[HSE] Sr2ScOsO6 (#12): cell volume = 253.8 Å³, number of formula units Z = 2
[r²SCAN] Hf2S (dihafnium sulfide) (#194): unit-cell volume (Z = 2) = 116.3 Å³
[BEEF-vdW] zinc-blende HgSe (F-43m): cell volume V = 254.9 Å³, number of formula units Z = 4
[r²SCAN+rVV10] Zn8Te7Se (#216): unit-cell volume = 1756 Å³, number of formula units Z = 4
[PET-OMat-S (machine-learned potential)] Al4N3As (P3m1): cell volume V = 107.9 Å³, number of atoms in the cell = 8
[r²SCAN+U] K2MnAlO4 (#82): cell volume V = 230.9 Å³, number of atoms in the cell = 16
[GGA-PBEsol] Nb5MoC3N3 (P3m1): unit cell volume (12 atoms) = 126.4 Å³, volume per atom = 10.53 Å³
[r²SCAN] NbP2 (C2/m): cell volume V = 192.5 Å³, number of formula units Z = 4
[GGA-PBEsol] AsSbSeTe2 (#8): unit cell volume = 555.2 Å³, number of atoms in the cell = 20, volume per atom = 27.76 Å³
[GGA-PBE] Ir3Al4 (#12) (remark: doubtful: the cell's symmetry or starting geometry may have kept it from a lower structure): cell volume V (Z = 2) = 243.7 Å³
[GGA-PBEsol] Sr2Pd (#62): volume of the unit cell = 374.2 Å³, number of formula units Z = 4, volume per atom = 31.19 Å³
[revPBE] Na5Al3F14 (#128): cell volume V = 570.2 Å³, number of atoms in the cell = 44
[PET-OMAD-S (machine-learned potential)] Hg2SnSe4 (#82): unit cell volume (14 atoms) = 386.9 Å³
[GGA-PBEsol] Pb4SeSTe2 (P2/m): unit-cell volume = 240.4 Å³, number of formula units Z = 1
[r²SCAN+D4] ZrMo2O8 (C2/m): unit cell volume (Z = 2) = 347.4 Å³, volume per atom = 15.79 Å³
[r²SCAN] Ca3Pd2In3Ge (P-62m): unit cell volume (9 atoms) = 207.9 Å³
[GGA-PBEsol] beta-molybdenum disilicide: unit-cell volume (Z = 3) = 119.0 Å³
[r²SCAN+D3(BJ)] ZnGeN2 (zinc germanium nitride) (#187): cell volume V (Z = 1) = 50.78 Å³
[r²SCAN] Sc7InO12 (Pm): conventional cell volume (20 atoms) = 210.8 Å³, volume per atom = 10.54 Å³
[r²SCAN] La2HgC2 (#15): cell volume (20 atoms) = 452.8 Å³, volume per atom = 22.64 Å³
[r²SCAN] ScGa3O6 (#33): cell volume V = 430.0 Å³, number of formula units Z = 4, volume per atom = 10.75 Å³
[r²SCAN+rVV10] Sr4SbPO (#107): conventional cell volume = 398.3 Å³, number of formula units Z = 2
[BEEF-vdW] NbVAu2Al2 (#12): conventional cell volume = 198.6 Å³, number of formula units Z = 2
[GGA-PBE] La3AlO6 (R-3): cell volume V (hexagonal axes) = 932.9 Å³, number of formula units Z = 6
[GGA-PBEsol] MoAs2 (molybdenum diarsenide) (#4): volume of the conventional unit cell = 100.1 Å³, number of atoms in the cell = 6
[r²SCAN+rVV10] zinc silicate-III (#62): conventional cell volume = 341.3 Å³, number of formula units Z = 4
[HSE06+D3(BJ)] Pt3STe3Se2 (#146): cell volume V (hexagonal axes) = 551.5 Å³, number of atoms in the cell = 27
[GGA-PBE] Al4NP2As (#160): cell volume V (hexagonal axes) = 449.8 Å³, number of formula units Z = 3
[r²SCAN+rVV10] BaIrSb2 (#166): unit cell volume (hexagonal axes, 12 atoms) = 323.2 Å³, volume per atom = 26.93 Å³
[GGA-PBEsol] Na2Al2PoTe3 (Fmm2): unit cell volume (32 atoms) = 913.2 Å³
[r²SCAN] Ni4AlGe (#26): volume of the conventional unit cell = 136.0 Å³, number of atoms in the cell = 12
[SevenNet-0+D3(BJ) (machine-learned potential)] CsLiMn3O6 (#5): unit cell volume (22 atoms) = 298.2 Å³